Computed values

With DFT-r2SCAN, we obtain for AlScF6 [R-3, No. 148] (temperature: 300) a lattice thermal conductivity along c at 300 K by the Boltzmann equation in r2SCAN of 6.90 W/(m K).

With PBE0, we obtain for the complex formed by substitutional Al on the Si site and Li at an interstitial site (Al_Si–Li_i) in α-quartz silicon(IV) oxide (remark: some electrons of Al_Si–Li_i(-2) may be the host's own) a transition level above valence band (0/-2) of 8.08 eV.

With DFT-r2SCAN, we obtain for Sc4La2Si3O2 [I4/mmm, No. 139] a log moment slope with log volume of 0.55 and a hydrostatic bulk modulus of 89.4 GPa.

Calculations on Cr2PdBaO8 [P-3, No. 147] with DFT-r2SCAN yield a shear modulus of 25.5 GPa, a Young's modulus of 59.1 GPa, a Poisson ratio of 0.16, a density of 4.42 g/cm³, a hydrostatic bulk modulus of 26.5 GPa and a universal anisotropy index of 1.2.